r²SCAN predicts that MnCo [Pnma] has a DOS near EF (about ±0.2 eV) of 0.974 states/eV per atom, a G_VRH of 173.7 GPa, a VRH-averaged elastic modulus E of 438.6 GPa, a polycrystalline Poisson's ratio ν (Hill average) of 0.263, a polycrystalline P-wave velocity of 7.585 km s⁻¹ and a vt (polycrystal) of 4.302 km s⁻¹. r²SCAN + spin-orbit coupling gives p-type carriers in Bi4O4Se3 [Amm2] (remark: The undoped crystal's own electrons and holes change the coefficient by 10 μV/K or more up to 10¹⁹ per cm³ at 600 K and up to 10¹⁹ at 900 K, and the second set's often at heavier doping and lower temperature too. Those values hang on the gap, and on giving electrons and holes the same relaxation time. r2SCAN usually makes a gap too narrow. HSE06 gives these bands a gap of 0.71 eV) a peak thermoelectric power factor per relaxation time at 300 K of 8.8 ×10¹⁰ W/(m K² s), a peak thermoelectric power factor per relaxation time at 600 K of 16 ×10¹⁰ W/(m K² s) and a peak thermoelectric power factor per relaxation time at 900 K of 21 ×10¹⁰ W/(m K² s). HSE gives CaAg2Se2 [P-3m1] a calculated electronic band gap of 1.49 eV. PBE0+SOC gives Fr6H2Br3Cl [Cm] a mean atomic volume of 45.6 Å³ per atom. r²SCAN gives MnCo3Ga12 [Amm2] a ρ of 7.11 g/cm3, an energy above the convex hull of competing phases of 12 meV atom⁻¹, a cohesion energy of 3.39 eV atom⁻¹ and a D(EF) of 0.13 per eV per atom. r²SCAN gives Ba2LaRh4Sb3 [P-4m2] an E_form of -0.85 eV atom⁻¹. r²SCAN predicts that Mg3In3Sn2 [Pmmm] has a bare intraband plasma frequency ħω_p of 7.94 eV, a minimum unscreened plasma energy over polarizations of 7.03 eV, a lowest volume plasmon energy Ep of 12.03 eV, a localised surface plasmon Q factor (−ε1/ε2) for 633 nm light of 1.4, an αs (opaque sample) of 15 % and a daylight transmittance of a 10 nm film of 14 %. r²SCAN gives NdRuSi3 [I4mm] a (ρλ)_max (worst transport axis) of 20.6 ×10⁻¹⁶ Ω m². WC gives Pd3CuO [Pm-3m] a B0 of 168 GPa. r²SCAN gives Ni15PtGe4 [P4/mmm] a r²SCAN fraction of the positive part of CTE(300 K) compensated by modes with γi < 0 of 0.00 % and an αV/3 at 300 K (r2SCAN, full QHA) of 13.4 10⁻⁶/K. r²SCAN+rVV10 gives orthorhombic SiSe2 [Ibam] (at 300 K) a κ-weighted median phonon group velocity for transport along the most conductive direction of 3.8 km s⁻¹ and a median phonon scattering time for heat-carrying modes in the direction of best heat conduction of 6.0 ps. r²SCAN shifted to the HSE06 gap gives CaTh(BO3)2 [R-3] a photon energy hν at the 1 per micron onset of direct absorption of 6.97 eV, a calculated optical absorption onset relative to Eg of 0.16 eV, a photon energy hν at the 10 per micron onset of direct absorption of 7.23 eV, a direct absorption coefficient at 589 nm of 0.00 per μm and a photovoltaic efficiency limit of a 0.5 μm film from direct optical transitions of 0.0 %.